First-principles data

PET-MAD-S 1.6 (machine-learned potential) predicts that W3V in Cmmm has a cell volume of 123.0 Å³ and a number of atoms in the cell of 8.
AM05 gives Cr2ZnO4 in Fd-3m a volume of the conventional unit cell (Z = 8) of 566.2 Å³ and a volume per atom of 10.11 Å³.